First-principles data

GdNaCs₂Sb₂ in Ibam, No. 72 / r2SCAN+rVV10 / mean electron effective mass 2.10 electron masses
CdZnTe2 in R3m, Te on Zn's site / r2SCAN+rVV10 with HSE06 band edges / zero phonon line (hole capture at charge -1) 1.16 eV / relaxation energy (hole capture at charge -1) 0.65 eV / mean phonon energy (hole capture at charge -1) 10 meV / lower bound on the Huang Rhys factor (hole capture at charge -1) 68.3 / classical barrier to nonradiative capture (hole capture at charge -1) 0.10 eV / emission peak if radiative (hole capture at charge -1) 0.50 eV
NbTi₅N₆ in C2/m, No. 12 / r2SCAN / shear modulus 191 GPa / Young's modulus 474 GPa / Poisson ratio 0.24 / density 5.94 g/cm³ / hydrostatic bulk modulus 301 GPa / universal anisotropy index 0.22
Ti₅Si₂P in I4/mcm, No. 140 / r2SCAN / permittivity at 633 nm (ε1) 3.9 / permittivity at 633 nm (ε2) 17